Simulation summary

* zinc-blende aluminum phosphide in F-43m, No. 216: AM05 frequency of the q = 0 transverse optical mode 433 cm-1 [measured: zone-centre TO phonon = 439 cm⁻¹ (sphalerite, 298 K)]